Computed values

Formula, Symmetry, Functional, Remark, Net moment per formula unit [μB]
tetragonal ScCr2Ge2, I4/mmm, rMS-RPBEl, -, 0.00
orthorhombic MnFePtNi5, Pmmm, LAK, another spin order may be lower, 11.07
Rb2SrBeH6, P21/m, r2SCAN, -, 0.00
L12 Fe3Pt, Pm-3m, LDA, -, 7.55
RuCuBi2O6, R3, optPBE-vdW, not the ground state, 2.87
monoclinic CaY2Co, C2/m, r2SCAN, -, 0.00
orthorhombic VAu2, Cmcm, LDA, other calculations of this phase find no net moment, 1.47
CdZnSb2, Pca21, r2SCAN+rVV10, -, 0.00
MoAsF6, R-3, WC, another spin order may be lower, 3.00
MnCdAl4O8, F-43m, DD-r2SCANH, another spin order may be lower, 5.00
tetragonal LaNi2Si2, P4/nmm, r2SCAN, -, 0.00
YCo3B2, P6/mmm, HSEsol, in its own antiferromagnetic order, 0.00